{"compound": "Hf₂CN", "space_group": "#187", "method": "SevenNet-l3i5 (machine-learned potential)", "unit cell volume (8 atoms) [Å³]": 98.46}
{"compound": "HfZr₂Nb₂N₅", "space_group": "#160", "method": "PET-MAD-S 1.6 (machine-learned potential)", "unit cell volume (hexagonal axes, 30 atoms) [Å³]": 346.5}
{"compound": "Th₆Mg₂₃", "space_group": "#225", "method": "r²SCAN", "unit cell volume (116 atoms) [Å³]": 2919}
{"compound": "SrH₂PbO₂BrCl", "space_group": "#8", "method": "MACE-MPA-0+D3(BJ) (machine-learned potential)", "unit cell volume (16 atoms) [Å³]": 295.4}